Formula; Space group; Theory; Electric field gradient Vzz at Ba [×10²¹ V/m²]; EFG asymmetry parameter η at the Ba site; Ba NQCC (absolute value) [MHz]; Highest nuclear quadrupole resonance frequency of barium [MHz]; Electric field gradient Vzz at Ni [×10²¹ V/m²]; EFG asymmetry parameter η at the Ni site
BaNiF5; P212121, no. 19; r2SCAN+U; -3.55; 0.51; 20.3; 10.6; -9.83; 0.09